When an excess electron self-trapped as a small polaron in ordered Ba0.5Sr0.5AgTeF (P4mm, #99) is calculated with r2SCAN (remark: no self-trapped carrier was found), the trapping energy is 0.00 eV.
When a self-trapped hole in Cs2UO2(P2O7) (Pmmn) is calculated with r2SCAN, the trapping energy is 0.95 eV, the level above valence band is 2.25 eV, the distortion energy is 1.30 eV and the hopping barrier is 0.49 eV.
When a hole trapped by its own lattice distortion in ScO2 (C2/m, #12) is calculated with r2SCAN, the trapping energy is 0.62 eV, the level above valence band is 1.65 eV, the distortion energy is 1.03 eV and the hopping barrier is 0.20 eV.
We ran r2SCAN on a hole trapped by its own lattice distortion in La2Zr2O7 pyrochlore and found that its trapping energy is 0.59 eV, its level above valence band is 1.74 eV, its distortion energy is 1.15 eV and its hopping barrier is 0.05 eV.